Simulation summary

La2RuCo3 in P63/mmc, no. 194, silver on the ruthenium site, 1 in 6 by PET-OMat-S (machine-learned potential) -> energy of substitution 0.19 eV
L10 AuCu in P4/mmm, no. 123, silicon on the gold site, 1 in 16 by HSE06 hybrid DFT (remark: doubtful: it relaxed to a cell whose proportions differ from the given one's by over 8%) -> energy of substitution 0.48 eV